Simulation summary

holmium rhodium silicide (Ho3Rh2Si3) (Cmcm)
functional: DFT-r2SCAN
shear modulus G: 70 GPa
E: 177 GPa

zinc beryllium selenide (ZnBe3Se4) (P-43m), Li substitutional on Zn (Li_Zn)
functional: r2SCAN with HSE06 band edges
remark: further charges may be stable
ZPL energy for electron capture by the 0 charge state: 3.35 eV
relaxation energy for electron capture in charge state 0: 0.44 eV
mean phonon energy of the q → q − 1 electron-capture transition with q = 0: 49 meV
Huang–Rhys factor S (lower bound, electron capture, q = 0): 9.0
classical barrier for nonradiative electron capture in the 0 charge state: 4.79 eV
free-to-bound emission peak (radiative electron capture, initial q = 0): 2.91 eV

magnesium zinc tungsten nitride (MgZn2WN4) (I-42m)
functional: DFT-r2SCAN
DOS effective mass m_d* of the conduction band: 0.75 m0
300 K effective density of conduction-band states N_C: 1.6e+19 cm⁻³
energy separation to the next conduction band: 0.56 eV
effective mass of a hole (m*_h): 1.3 m0
valence-band density-of-states effective mass: 2.3 m0
N_V (300 K): 9e+19 cm⁻³

intermetallic Pt2Ni3Al5 (P4/mmm)
functional: DFT-PBEsol
ΔE_f: -0.8 eV per atom

intermetallic HfZnGa (P63/mmc), fixed TiZnGa cell
functional: r2SCAN+D3(BJ)
density of states N(E) averaged over approximately E_F ± 0.2 eV: 0.257 states/eV per atom

Al6TeO12 (R-3), temperature: 300, mass of: Te, mass: 54.0
functional: Boltzmann equation in r2SCAN, with Te's mass set to 54
r2SCAN Boltzmann-transport lattice thermal conductivity κ_lat at 300 K, averaged over x, y and z, with the mass of one element artificially changed: 26.52 W/m·K
maximum directional κ_L at 300 K from the r2SCAN phonon Boltzmann transport equation with one element's mass modified: 28.90 W/m·K
lowest directional κ_L at 300 K (r2SCAN, phonon BTE, mass of one element altered): 25.33 W/m·K
r2SCAN-BTE phonon thermal conductivity anisotropy factor (highest/lowest direction) at 300 K after changing the atomic mass of one element: 1.14
mean phonon thermal conductivity of the isotopically pure crystal at 300 K from the Boltzmann transport equation in r2SCAN, with the mass of one element altered: 26.61 W/m·K
mean fractional linewidth ⟨Γ/ω⟩ at T = 300 K from the phonon BTE (r2SCAN, one element assigned a different mass): 0.66 %

LuCo3 (R-3m)
functional: DFT-r2SCAN
total magnetic moment per atom: 1.1 μ_B/atom

NdHfSbO6 (P312)
functional: DFT-HSE06
ΔE_f: -2.8 eV per atom

yttrium bismuth oxide (Y3BiO7) (P-1), Fe substitutional on Bi (Fe_Bi), Wyckoff site 1b, x = 0, y = 0, z = 0.5, at equilibrium with the host's decomposition phases
functional: r2SCAN with HSE06 band edges
E_form at the VBM (q = +1): 0.33 eV
E_form at the VBM (q = 0): 1.20 eV
E_form at the VBM (q = -1): 2.59 eV
E_form at the VBM (q = -2): 5.15 eV
E_form at the VBM (q = -3): 7.18 eV
E_form at the VBM (q = -4): 9.77 eV

InAl2NAs2, slab cut parallel to the (11-20) plane, ≈8-Å-thick layer with the outermost As substituted by P, indices in the ordered crystal's lattice basis
functional: PBEsol+D3(BJ)-ATM+SOC
E_vac − E_CBM: 4.5 eV

Ag2SnSe2S (Cmc21)
functional: r2SCAN with spin–orbit coupling
remark: The undoped crystal's own electrons and holes change the coefficient by 10 μV/K or more up to 10¹⁸ per cm³ at 300 K, up to 10¹⁹ at 600 K and up to 10²⁰ at 900 K, and the second set's often at heavier doping and lower temperature too. Those values, of which some even have their sign reversed, hang on the gap, and on giving electrons and holes the same relaxation time. r2SCAN usually makes a gap too narrow. HSE06 gives these bands a gap of 0.80 eV
intrinsic Seebeck coefficient at 300 K with DOS scattering: -362 μV K⁻¹
intrinsic Seebeck coefficient at 600 K with DOS scattering: -164 μV K⁻¹
intrinsic Seebeck coefficient at 900 K with DOS scattering: -107 μV K⁻¹

L12 AuCu3 (Pm-3m)
functional: WC
Poisson's ratio from the Hill-averaged bulk and shear moduli: 0.357
longitudinal sound velocity v_l (polycrystalline): 4.353 km/s
polycrystalline transverse sound velocity: 2.054 km/s
Debye temperature from elastic wave velocities: 293.5 K
experiment: Debye temperature 285 K (calorimetric, low-temperature limit)